First-principles data

* ordered Mg0.4Zn0.2Cd0.4O (Cm): HSEsol (remark: doubtful: it includes the strain energy of another functional's geometry) energy of mixing from Mg2Zn3O5 and Mg2Cd3O5 in the Imm2 structure 4.397 meV/atom